DFT results

Formula, Symmetry, Case, Theory, Remark, Result
Sr2Au3CuGa4, C222, "neutral Au vacancy (4-fold site), 30-atom cell, from the pure elements", HSE06, doubtful: it includes the strain energy of another functional's geometry, formation energy 1.0 eV
YNb2Ga2, I4/mmm, -, r²SCAN, -, shear modulus 28.9 GPa; Young's modulus 80.1 GPa; Poisson ratio 0.38; density 7.01 g/cm³; hydrostatic bulk modulus 114 GPa; universal anisotropy index 34
Ga1 Ru5 Sc6, #71, -, r²SCAN, -, shear modulus 64.9 GPa; Young's modulus 169 GPa; Poisson ratio 0.30; density 7.04 g/cm³; hydrostatic bulk modulus 140 GPa; universal anisotropy index 0.06
wurtz-stannite Li₂CdGeS₄, -, -, r²SCAN, signs depend on the cell's orientation, second-harmonic coefficient (d33) 10.7 pm/V; second-harmonic coefficient (d32) -4.86 pm/V; second-harmonic coefficient (d31) -4.18 pm/V
Mn1 Mo1 Ta1 W1, #216, -, r²SCAN, -, formation energy 0.0 eV per atom
Al5 In1 N6, #157, -, HSE06, doubtful: it includes the strain energy of another functional's geometry, formation energy -1.3 eV per atom
Fe25 La2 P12, #55, -, r²SCAN, -, field gradient Vzz (La) -5.48 ×10²¹ V/m²; field gradient's asymmetry (La) 0.51; quadrupole coupling size (La) 27.3 MHz; highest NQR line (La) 5.68 MHz
Au8 Pd3, #12, -, r²SCAN, -, lattice constant a 9.045 Å; lattice constant b 4.077 Å; lattice constant c 10.39 Å; density 17.04 g/cm³; mean distance to the nearest neighbour 2.858 Å; β of the conventional cell 105.4 °
Ca1 Ge2 N4 Sr1, #82, -, r²SCAN, -, nearest neighbours (Ge–N) 1.87 Å; nearest neighbours (Ca–N) 2.46 Å; nearest neighbours (Sr–N) 2.55 Å
BaAg2SbAs, P4/nmm, -, r2SCAN+rVV10, -, absorption of a small sphere in water (400 to 700 nm) 15 μm²/μm³; absorption of a small sphere in water (700 to 1350 nm) 14 μm²/μm³
(H3S)(BF4), P-1, -, HSE06, -, calculated least direct gap 9.01 eV; calculated band gap with spin-orbit coupling 8.93 eV
Ca1 N1 Sn1 Sr2, #123, -, r2SCAN+rVV10, -, bulk modulus 51 GPa